Within PET-OMat-S (machine-learned potential), tetragonal Hg₂SnPbP₄ (I-4, No. 82) is found to have a lowest optical phonon at the zone centre (negative if imaginary) of 33.42 cm⁻¹. monoclinic MgCdZnO₃ (C2/m, No. 12) was studied in SevenNet-0 (machine-learned potential), where its shear modulus (Hill average) equals 49.71 GPa, its Young's modulus (Hill average) equals 132.9 GPa and its Poisson's ratio (Hill average) equals 0.337. RuIr2 (P63/mmc) was studied in r2SCAN+rVV10, with independent particles, where its film's extinction coefficient k at 365 nm equals 4.30 and its film's refractive index n at 365 nm equals 2.20. Within r2SCAN meta-GGA, Y3RuCu (Pmmn) is found to have a mean Bader basin volume (Y) of 19.0 Å³, a mean Bader basin volume (Ru) of 32.9 Å³ and a mean Bader basin volume (Cu) of 28.5 Å³.